First-principles data

formula & space group & system & method & remark & result \\
\hline
zirconium pyroarsenate & No. 14 & (001) slab & r²SCAN & - & surface energy γ 0.85 J/m^2 \\
Sr$_2$Au$_3$InGa$_4$ & No. 115 & - & r²SCAN & - & principal EFG component V$_{zz}$ at the Sr site 2.80 ×10²¹ V/m²; electric field gradient asymmetry η at the strontium nucleus 0.24; size of the Sr NMR quadrupolar coupling C$_Q$ 20.7 MHz; highest NQR transition frequency for Sr 3.43 MHz; principal EFG component V$_{zz}$ at the In site -8.88 ×10²¹ V/m²; electric field gradient asymmetry η at the indium nucleus 0.00 \\
Co$_8$Ga & No. 139 & - & r²SCAN & - & N(E$_F$) 0.59 per eV per atom \\
WAlP2S & P-3m1 & - & rev-vdW-DF2 & - & calculated energy band gap 0.78 eV \\
purple plague (AuAl$_2$) & - & - & HSE12+SOC & - & softest optical mode frequency at q = 0 (negative if unstable) 233.4 1/cm \\
BaIr$_2$GeP & No. 107 & - & r²SCAN & - & N(E$_F$) 0.36 per eV per atom \\
amorphous HfBaSiAlO$_x$ (Hf:Ba:Si:Al = 44:27:20:9) & - & - & r2SCAN+rVV10 & a learned potential made the glass & ρ 6.244 g cm⁻³; tensile modulus 83.292 GPa; mean cationic coordination number ⟨CN⟩ 5.860; mean bond distance 2.258 angstrom; ΔE$_f$ -3.452 eV/atom \\
MgO & Fm-3m & vacancy of O next to a vacancy of O & HSE06 & - & transition level ε(+4/+3) measured from the VBM 1.67 eV; transition level ε(+4/+3) measured down from the CBM 4.87 eV; transition level ε(+3/+2) measured from the VBM 2.34 eV; transition level ε(+3/+2) measured down from the CBM 4.21 eV; transition level ε(+2/+1) measured from the VBM 3.11 eV; transition level ε(+2/+1) measured down from the CBM 3.43 eV \\
cubic Laves phase CaPt$_2$ & - & - & r²SCAN & - & N(E$_F$) 0.68 per eV per atom \\
RbLiThTe$_3$ & No. 63 & - & r2SCAN+rVV10 & - & shortest Li–Te bond length 2.76 angstrom; shortest Th–Te bond length 3.13 angstrom; shortest Rb–Te bond length 3.65 angstrom \\
MgZrZn$_2$ & No. 123 & - & r²SCAN & - & λ$_{dip}$ (reflectance) 710 nm; minimum reflectance of the dip 45 % \\
ordered WS$_{1.5}$Se$_{0.5}$ & No. 11 & sheet, 2L & PET-OMAD-S+D3(BJ) (machine-learned potential) & - & cleaving energy 0.91 J/m^2 \\
Sn$_{11}$SiO$_{24}$ & No. 65 & - & HSE06 & - & net magnetic moment μ 0.00 Bohr magnetons per atom \\
ordered AuTe₀.₅S₀.₅ & No. 8 & - & r2SCAN+rVV10 & - & r2SCAN BTE mean free path Λ$_{50}$ at 50% thermal conductivity accumulation at 300 K 29.6 nm; 4-phonon to total scattering rate ratio for heat-carrying modes (phonon BTE, r2SCAN, 300 K) 17.8 % \\
ZnBe$_3$Te$_4$ & No. 31 & (210) slab & r2SCAN+rVV10 & - & VBM depth below vacuum 5.46 eV \\
ZrIr & No. 51 & - & r²SCAN & - & bulk modulus B 195 GPa \\